Crystal; Space group; System; Method; Remark; Result
In2O2Te; I4/mmm; -; HSE06 hybrid DFT; -; density of states within about 0.2 eV of the Fermi energy 0.151 states/eV per atom
BaLaN4; C2; -; r2SCAN meta-GGA; -; "shear modulus of elasticity 35.6 GPa; Young modulus 93.0 GPa; Poisson's ratio (μ) 0.31; crystallographic density Dx 5.64 g/cm³; bulk modulus (K) 79.8 GPa; universal anisotropic index 2.9"
GaP(110) with a Ni2Si overlayer; -; -; r2SCAN with HSE06 band edges; "this method failed a lab check: a barrier's change between two contacts on one III–V crystal; this method failed a lab check: a barrier's change between two nitrides or other such compounds on Si or Ge"; "electron injection barrier 1.17 eV; hole injection barrier 1.06 eV"
amorphous Sb39Te61; -; -; r2SCAN with HSE06's shift; "a learned potential made the glass; this method failed a lab check: Tauc gap, between like materials"; theoretical Tauc band gap 0.599 eV
InIrMg; Pmmm; -; r2SCAN meta-GGA; -; ρλ figure of merit along the worst transport axis 15.9 ×10⁻¹⁶ Ω m²
LiSrIn; Imma; -; r2SCAN meta-GGA; -; theoretical band gap 0.00 eV
HfZn2O4(201) surface; C2/m; top layer O, then Zn; r2SCAN meta-GGA; -; "occupied surface-state level above the bulk VBM 0.68 eV; isotropic part of the surface stress tensor (positive for tension) 1.3 N/m"
Ga2Cu2ZrHf; P-6m2; -; r2SCAN meta-GGA; -; "imaginary part of the interband dielectric function at 0.5 eV 17; imaginary part of the interband dielectric function at 0.75 eV 39; imaginary part of the interband dielectric function at 1 eV 24; imaginary part of the interband dielectric function at 1.25 eV 31; imaginary part of the interband dielectric function at 1.5 eV 34; imaginary part of the interband dielectric function at 2 eV 19"
C4H12Cl4S2Zr; Cc; -; r2SCAN+rVV10; -; "E_above_hull 10 meV atom⁻¹; cohesive energy 3.94 eV/atom; crystallographic density Dx 1.83 g/cm³"
LaGeS3; P21/c; 600 K; r2SCAN meta-GGA; -; "median mean free path of heat-carrying phonons 13 nm; median vg (heat carriers) 2.3 km/s; median lifetime of heat-carrying phonons 4.9 ps"
InTl2LiF6; Fm-3m; -; r2SCAN meta-GGA; -; formation energy per atom -2.56 eV/atom
Al4Ga2N5As; Cm; S-for-N substitution (S_N) (site 2 of 5), site fraction 1/10; HSEsol; -; density of states within about 0.4 eV of the Fermi energy 0.107 states/eV per atom
V3B2; P4/mbm; 600 K; r2SCAN meta-GGA; -; "cubic-to-harmonic force ratio in percent at classical thermal displacements 14; % of heat-carrying phonon scattering from 4ph processes 3; 100 × κC/(κP + κC) 0.00"
amorphous Ge34As30Se36; -; -; r2SCAN+rVV10; a learned potential made the glass; "dens. 4.710 g/cm³; Young modulus 27.938 GPa; average CN 2.990; bond length (mean) 2.454 Å; formation energy E_f -0.049 eV/atom"
YVO8Se2; Aem2; -; r2SCAN+rVV10; -; formation energy per atom -2.05 eV/atom
HfZrBiP; P-3m1; -; r2SCAN meta-GGA; -; "reflectance at a wavelength of 450 nm 44 %; reflectance at a wavelength of 550 nm 47 %; reflectance at a wavelength of 633 nm 47 %; reflectance at a wavelength of 650 nm 48 %"